Simulation summary

Crystal  Space group  System  experimental value  Theory  Result
D022 TiAl<sub>3</sub>  -  -0.75% biaxial strain in the (001) plane  TiAl3 (I4/mmm): resistivity = 20 μΩ cm (film, approximate value)  DFT-PBEsol  lowest Γ-point phonon frequency excluding acoustic modes (imaginary reported as negative) 204.5 cm^-1; e-ph resistivity at room temperature (I ∥ ab) 8.909 uOhm cm; c-axis ρ<sub>e</sub>-ph at room temperature 9.879 uOhm cm; EPC constant λ 0.154; electron mean free path λ (300 K) 16.55 nm
La3Ge3Cl2  C2/m  -  -  r2SCAN+rVV10  ħω_p (max) 2.83 eV; plasma frequency ratio (largest/intermediate) 2.0